crystal; symmetry; functional; result
Sc3Pt2Ga; P4/mmm; DFT (r2SCAN); "interband ε2 (0.5 eV) 51; interband ε2 (0.75 eV) 45; interband ε2 (1 eV) 40; interband ε2 (1.25 eV) 27; interband ε2 (1.5 eV) 19; interband ε2 (2 eV) 12"
Ir3InB2; Pmma; DFT (r2SCAN); "interband ε2 (3 eV) 13; interband ε2 (5 eV) 12"
Cu4Au4Al3; I4/mmm; DFT (r2SCAN); "interband ε2 (0.5 eV) 65; interband ε2 (0.75 eV) 75; interband ε2 (1 eV) 42; interband ε2 (1.25 eV) 32; interband ε2 (1.5 eV) 32; interband ε2 (2 eV) 12"
ScGa; I41/amd; DFT (r2SCAN); "interband ε2 (3 eV) 10; interband ε2 (5 eV) 11"
In2GaBi; P21/m; r²SCAN+rVV10; "interband ε2 (0.5 eV) 141; interband ε2 (0.75 eV) 93; interband ε2 (1 eV) 75; interband ε2 (1.25 eV) 50; interband ε2 (1.5 eV) 38; interband ε2 (2 eV) 24"
ZrNiCd; Cmcm; DFT (r2SCAN); "interband ε2 (0.5 eV) 45; interband ε2 (0.75 eV) 38; interband ε2 (1 eV) 32; interband ε2 (1.25 eV) 29; interband ε2 (1.5 eV) 27; interband ε2 (2 eV) 28"
HfTi2Nb2; P21/m; DFT (r2SCAN); "interband ε2 (0.5 eV) 135; interband ε2 (0.75 eV) 99; interband ε2 (1 eV) 67; interband ε2 (1.25 eV) 47; interband ε2 (1.5 eV) 32; interband ε2 (2 eV) 20"
Cu3Ag; C2/m; DFT (r2SCAN); "interband ε2 (0.5 eV) 30; interband ε2 (0.75 eV) 7.3; interband ε2 (1 eV) 2.8; interband ε2 (1.25 eV) 1.4; interband ε2 (1.5 eV) 0.89; interband ε2 (2 eV) 5.8"
Cu2InF8; I422; DFT (r2SCAN); "interband ε2 (3 eV) 0.60; interband ε2 (5 eV) 1.9"
Mg2ZrCu; P4mm; DFT (r2SCAN); "interband ε2 (3 eV) 16; interband ε2 (5 eV) 4.1"
SrRhCu2Ga4; R-3m; DFT (r2SCAN); "interband ε2 (3 eV) 10; interband ε2 (5 eV) 9.0"
NiIr2Zn5; I4/mmm; DFT (r2SCAN); "interband ε2 (0.5 eV) 113; interband ε2 (0.75 eV) 72; interband ε2 (1 eV) 38; interband ε2 (1.25 eV) 29; interband ε2 (1.5 eV) 23; interband ε2 (2 eV) 18"
LaPtSi; P213; DFT (r2SCAN); "interband ε2 (0.5 eV) 48; interband ε2 (0.75 eV) 29; interband ε2 (1 eV) 21; interband ε2 (1.25 eV) 19; interband ε2 (1.5 eV) 19; interband ε2 (2 eV) 26"
CrRu3Si2; P4/mmm; DFT (r2SCAN); "interband ε2 (3 eV) 23; interband ε2 (5 eV) 9.0"
Y4CuS3; Cmmm; DFT (r2SCAN); "interband ε2 (0.5 eV) 35; interband ε2 (0.75 eV) 29; interband ε2 (1 eV) 27; interband ε2 (1.25 eV) 18; interband ε2 (1.5 eV) 14; interband ε2 (2 eV) 9.5"
La2Co3; Cmce; DFT (r2SCAN); "interband ε2 (0.5 eV) 51; interband ε2 (0.75 eV) 42; interband ε2 (1 eV) 35; interband ε2 (1.25 eV) 30; interband ε2 (1.5 eV) 29; interband ε2 (2 eV) 28"
Sr2Pt3AuAs4; P-4m2; DFT (r2SCAN); "interband ε2 (0.5 eV) 44; interband ε2 (0.75 eV) 30; interband ε2 (1 eV) 34; interband ε2 (1.25 eV) 31; interband ε2 (1.5 eV) 21; interband ε2 (2 eV) 9.5"
Ca2Ag2Zn15; R-3m; DFT (r2SCAN); "interband ε2 (3 eV) 12; interband ε2 (5 eV) 4.4"
CdBiSb; P1; r²SCAN+rVV10; "interband ε2 (0.5 eV) 96; interband ε2 (0.75 eV) 63; interband ε2 (1 eV) 54; interband ε2 (1.25 eV) 51; interband ε2 (1.5 eV) 44; interband ε2 (2 eV) 23"
LaNiCu; P-6m2; DFT (r2SCAN); "interband ε2 (3 eV) 12; interband ε2 (5 eV) 4.5"
Y5Sb4Te; I4/mmm; r²SCAN+rVV10; "interband ε2 (0.5 eV) 2.0; interband ε2 (0.75 eV) 1.4; interband ε2 (1 eV) 3.0; interband ε2 (1.25 eV) 7.3; interband ε2 (1.5 eV) 8.0; interband ε2 (2 eV) 11"
ErIrSi; Pnma; DFT (r2SCAN); "interband ε2 (3 eV) 12; interband ε2 (5 eV) 9.2"
YPt2Ga2; I4/mmm; DFT (r2SCAN); "interband ε2 (3 eV) 9.8; interband ε2 (5 eV) 6.3"
CsAuGa2; Cmcm; DFT (r2SCAN); "interband ε2 (0.5 eV) 41; interband ε2 (0.75 eV) 39; interband ε2 (1 eV) 21; interband ε2 (1.25 eV) 14; interband ε2 (1.5 eV) 17; interband ε2 (2 eV) 8.9"